Calculated properties

[HSE06] tungstenite (WS2) (space group P63/mmc, #194), vacancy–Ta complex (V_W–Ta_W): trap level Et − Ev (-/2-) = 0.69 eV, trap depth Ec − Et (-/2-) = 0.81 eV
[HSE06] cubic Y2O3, N–Hf complex (N_O–Hf_Y) (remark: at or just beyond a band edge in HSE06): trap level Et − Ev (-/2-) = 5.82 eV, trap depth Ec − Et (-/2-) = -0.17 eV
[HSE06] calcium scandium oxide (CaSc2O4) (space group Cmcm, #63), H in an interstitial position (H_i): trap level Et − Ev (+/-) = 4.27 eV, trap depth Ec − Et (+/-) = 0.22 eV
[HSE06] KNa2BO3 (space group Pmmn, #59), K-site Ba (Ba_K): trap level Et − Ev (+/0) = 4.51 eV, trap depth Ec − Et (+/0) = 0.17 eV
[r²SCAN with HSE06 band edges] AuGeAs (space group C2), Au vacancy: trap level Et − Ev (0/-) = 0.00 eV, trap depth Ec − Et (0/-) = 0.45 eV
[r²SCAN with HSE06 band edges] high-temperature La2WO6, La monovacancy (V_La), site 2a at 0 0.04 0 (remark: further charges may be stable): trap level Et − Ev (3+/2+) = 0.56 eV, trap depth Ec − Et (3+/2+) = 3.78 eV, trap level Et − Ev (2+/+) = 1.25 eV, trap depth Ec − Et (2+/+) = 3.09 eV, trap level Et − Ev (+/0) = 1.48 eV, trap depth Ec − Et (+/0) = 2.86 eV
[r2SCAN] α-quartz SiO2 (space group P3221, #154), Mg–C complex (Mg_Si–C_Si) (remark: the host may rearrange around C_Si–Mg_Si(+1); C_Si–Mg_Si can rearrange into a lower defect): trap level Et − Ev (+/0) = 0.45 eV
[PBE0] monoclinic Ga2O3, H–N complex (H_i–N_O) (remark: N_O–H_i(+5) may not be converged): trap level Et − Ev (5+/3+) = 1.09 eV